Formula, Symmetry, Theory, Result
TaCsOBrF3, "P1, No. 1", SevenNet-l3i5+D3(BJ) (machine-learned potential), cell volume (7 atoms) 163.5 Å³; volume per atom 23.36 Å³
lead titanium oxide, "R3m, No. 160", PET-OMat-S+D3(BJ) (machine-learned potential), "unit-cell volume (hexagonal axes, Z = 3) 188.3 Å³; volume per atom 12.55 Å³"